tetragonal Au4InSbSn2 [I4/mmm, No. 139]; DFT (PBEsol); volume of the unit cell 359.4 Å³; number of formula units Z 2